crystal, space group, system, functional, formation enthalpy [eV per atom]
CdCu2Te4Ti, "I-42m, tetragonal", -, GGA-PBEsol, -0.24
Cu2HgPbS3Se, "P1, triclinic", "ordered, space group P1, 50% unlike pairs", GGA-PBEsol, -0.22
Ba2P3Pd, "P21/c, monoclinic", -, r2SCAN+rVV10, -1.09
Hg2Pd5Ti, "P4/mmm, tetragonal", -, r²SCAN, -0.39
AuInTiZr, "P4mm, tetragonal", -, r²SCAN, -0.41
GaYZn2, "P63/mmc, hexagonal", -, r²SCAN, -0.44
AgNi3, "Pmm2, orthorhombic", -, LDA, 0.25
CLa4S2, "Cmmm, orthorhombic", -, r²SCAN, -1.49
ZrTeS, P3m1, -, rev-vdW-DF2, -1.26
CoCu2Ga2PtZr2, "P-4m2, tetragonal", -, r²SCAN, -0.49
CuI6Zr, "C2, monoclinic", -, r2SCAN+rVV10, -0.69
As3B3InSb, "Pm, monoclinic", -, MACE-MPA-0 (machine-learned potential), 0.25
Al4Cu3Rh, "P4/mmm, tetragonal", -, r²SCAN, -0.44
Cd6S2SeTe3, "C2, monoclinic", -, PET-MAD-S 1.6 (machine-learned potential), -0.53
CdNi4Yb, "F-43m, cubic", -, r²SCAN, -0.23
NaO6RuY2, "P21/c, monoclinic", -, r²SCAN, -2.65